Simulation summary

Sc8CP3Se3 (space group R-3m, No. 166)
functional: r²SCAN
unscreened Drude plasma frequency ħω_p: 2.98 eV
smallest principal value of unscreened ħω_p: 2.27 eV
position of the lowest plasmon resonance: 17.76 eV
solar-weighted absorptance of an optically thick sample: 62 %
VLT (10 nm film): 57 %
hyperbolic spectral bandwidth Δ(ħω): 0.00 eV

MgHf4SnC2 (magnesium hafnium tin carbide) (space group P-6m2, No. 187)
functional: r²SCAN
imaginary part of the interband dielectric function at 0.5 eV: 63
imaginary part of the interband dielectric function at 0.75 eV: 43
imaginary part of the interband dielectric function at 1 eV: 23
imaginary part of the interband dielectric function at 1.25 eV: 21
imaginary part of the interband dielectric function at 1.5 eV: 18
imaginary part of the interband dielectric function at 2 eV: 16

W3MoTe4Se4 (space group P-6m2, No. 187)
functional: r2SCAN+rVV10
electron density-of-states effective mass: 1.3 m_0
Nc at 300 K: 3.6e+19 cm⁻³
CB1–CB2 separation: 0.21 eV
effective mass of a hole (m*h): 0.79 m_0
hole DOS mass mdh: 1.5 m_0
valence band effective density of states Nv at 300 K: 4.5e+19 cm⁻³

LaPtH5 (lanthanum platinum hydride) (space group C2/c, No. 15)
functional: HSE06
theoretical electronic band gap Eg with SOC included: 0.00 eV

La2Rh4AsP3 (space group P-4m2, No. 115)
functional: r²SCAN
orbital-resolved DOS at EF for La 5d (eV⁻¹ per La atom): 0.54
orbital-resolved DOS at EF for La 4f (eV⁻¹ per La atom): 0.098
orbital-resolved DOS at EF for Rh 4d (eV⁻¹ per Rh atom): 0.58
orbital-resolved DOS at EF for As 4s (eV⁻¹ per As atom): 0.058
orbital-resolved DOS at EF for As 4p (eV⁻¹ per As atom): 0.20
orbital-resolved DOS at EF for P 3p (eV⁻¹ per P atom): 0.37

CrZrO4 (space group P2/c), at 300 K
functional: r2SCAN+U
lattice heat conductivity: 9.5 W m-1 K-1
κ_lat without phonon-isotope scattering: 9.6 W m-1 K-1
lattice thermal conductivity at a grain size of 100 nm: 6.6 W m-1 K-1
phonon thermal diffusivity Dph: 3.2 mm²/s
CV/V: 2.97 MJ/(m³ K)
heat-capacity-weighted anharmonic phonon linewidth as a percentage of frequency: 1.9

corundum-type Mg4Ta2O9
functional: r²SCAN
thermal pressure coefficient along the a axis at 300 K: 3.9 MPa/K
thermal pressure coefficient along the b axis at 300 K: 3.9 MPa/K
temperature derivative of thermal pressure in the c direction at 300 K: 3.8 MPa/K

Ni2Co(PO4)2 (space group P21, No. 4)
functional: r2SCAN+U
minimum optical phonon frequency at q = 0: 97 cm^-1

Ca2AsPO7 (space group Cm)
functional: r²SCAN
remark: without LO-TO splitting
ω_max(Γ): 1072 cm^-1

Hf3ZrO8 (hafnium zirconium oxide) (space group I-42m, No. 121), niobium-on-zirconium substitution (Nb_{Zr})
functional: r2SCAN with HSE06 band edges
charge-state transition level (-1/0) referenced to the VBM: 4.42 eV

Mg6TiO8 (magnesium titanium oxide) (space group Fm-3m, No. 225)
functional: r²SCAN
Fröhlich effective mass for holes: 5.6 m_0
electron Fröhlich mass: 4.5 m_0

Sr2SiO4 (space group Fddd, No. 70)
functional: r²SCAN
rms vibrational amplitude of strontium along a single axis at T = 298 K: 0.095 Å
rms vibrational amplitude of silicon along a single axis at T = 298 K: 0.082 Å
rms vibrational amplitude of oxygen along a single axis at T = 298 K: 0.106 Å

Ca-Mn-Sn compound CaMn4Sn6 (space group I-42m, No. 121)
functional: r²SCAN
principal EFG component Vzz at the Ca site: 1.63 ×10²¹ V/m²
Ca quadrupolar asymmetry parameter ηQ: 0.43
Ca quadrupolar coupling constant CQ (absolute value): 1.61 MHz
highest zero-field quadrupole resonance frequency of the Ca nuclei: 0.338 MHz
principal EFG component Vzz at the Mn site: -5.11 ×10²¹ V/m²
Mn quadrupolar asymmetry parameter ηQ: 0.94

Ca-La-Ga compound Ca2LaGa6 (space group P6/mmm, No. 191), (10-10)-oriented surface, 6.4 Å thick film
functional: HSE06
theoretical energy band gap: 0.00 eV

LaNi2GaAs (lanthanum nickel gallium arsenide) (space group P4/nmm, No. 129)
functional: r²SCAN
mean Bader effective charge QB of La: 1.53 e
mean Bader effective charge QB of Ni: -0.34 e
mean Bader effective charge QB of Ga: -0.07 e
mean Bader effective charge QB of As: -0.79 e

Cs2Mo3O9(SeO3) (space group P63, No. 173), at a temperature of 300 K
functional: r²SCAN
median phonon mean free path for heat conduction: 4.4 nm
median group velocity of heat-carrying phonons: 1.6 km/s
κ-weighted median phonon relaxation time: 4.3 ps

Hf4Ti2Si3Ge (space group Amm2)
functional: PBEsol
ΔEf: -0.83 eV/atom

BaV2F12 (space group C2)
functional: r2SCAN and r2SCAN+rVV10
remark: signs depend on the cell's orientation
electro-optic coefficient r22: -3.57 pm/V
electro-optic coefficient r12: 2.05 pm/V
electro-optic coefficient r61: 1.66 pm/V
electro-optic coefficient r52: 0.91 pm/V
electro-optic coefficient r41: 0.69 pm/V
electro-optic coefficient r63: 0.26 pm/V

Ni4ZnSi (nickel zinc silicide) (space group C2/m, No. 12)
functional: r²SCAN
orbital-resolved DOS at EF for Ni 3d (eV⁻¹ per Ni atom): 0.59
orbital-resolved DOS at EF for Zn 3d (eV⁻¹ per Zn atom): 0.016
orbital-resolved DOS at EF for Si 3p (eV⁻¹ per Si atom): 0.25

TlVO2(TeO3) (space group Pna21, No. 33)
functional: r²SCAN
energy above hull (E_hull): 0.0 meV/atom
cohesion energy: 4.63 eV/atom
volumetric mass density: 6.18 g/cc
SOC-corrected formation energy: -1.692 eV/atom
observed: density 6.103 g/cm³ (single crystal, calculated from X-ray cell, X-ray diffraction)

Tl3IrF7 (thallium iridium fluoride) (space group Cm, No. 8)
functional: r2SCAN+rVV10
energy above hull (E_hull): 45 meV/atom
cohesion energy: 3.76 eV/atom
volumetric mass density: 7.63 g/cc
SOC-corrected formation energy: -1.838 eV/atom

Cs2SbF5 (space group Cmcm, No. 63)
functional: r²SCAN
theoretical spin-orbit-corrected direct band-gap energy: 5.43 eV

Sr4Al6O12Te (space group I-43m, No. 217)
functional: an optimally tuned hybrid with spin-orbit coupling
theoretical energy band gap: 5.01 eV

Mg2NiPdGe2 (magnesium nickel palladium germanide) (space group Ibam, No. 72)
functional: r²SCAN
ε′(633 nm): -3.1
imaginary dielectric function ε2(633 nm): 11

ZnB9N (space group R-3m), (10-11) surface, ending in 3 B over B, from the bulk band edges
functional: HSE06
valence band maximum below the vacuum level: 4.77 eV

CsPbO6I (space group P312), at 10 GPa
functional: r²SCAN
cell parameter a: 5.379 Å
unit cell dimension c: 5.877 Å
volumetric mass density: 6.350 g/cc
mean NN distance: 2.005 Å
shortest Cs–neighbor distance in the first coordination shell: 2.767 Å
longest center-to-vertex distance in the Cs coordination polyhedron: 2.767 Å

ZnBeSe2 (space group Cm)
functional: r²SCAN
energy above hull (E_hull): 36 meV/atom
cohesion energy: 3.44 eV/atom
volumetric mass density: 4.84 g/cc

Na2AgBr2Cl (space group I4/mmm, No. 139)
functional: r2SCAN+rVV10
energy above hull (E_hull): 37 meV/atom
cohesion energy: 3.04 eV/atom
volumetric mass density: 4.07 g/cc

Gd-Pt compound GdPt3 (space group Pm-3m, No. 221)
functional: r²SCAN
unscreened Drude plasma frequency ħω_p: 4.94 eV
position of the lowest plasmon resonance: 13.31 eV
solar-weighted absorptance of an optically thick sample: 45 %
VLT (10 nm film): 12 %
average interband contribution to Im(ε) in the 800–2500 nm range: 13

Sc2Fe2Ge2C (space group C2/m, No. 12)
functional: r²SCAN
C46: 0.0 GPa

InAlSnF6 (space group Cm)
functional: r2SCAN+rVV10 and r2SCAN
remark: signs depend on the cell's orientation
e31 coefficient: -0.34 C/m²
e32 coefficient: -0.35 C/m²
e33 coefficient: -0.44 C/m²
e35 coefficient: 0.11 C/m²

Mg4Pd3Ag (space group R-3m)
functional: r²SCAN
wavelength of the dip in R(λ): 460 nm
dip reflectivity R_dip: 46 %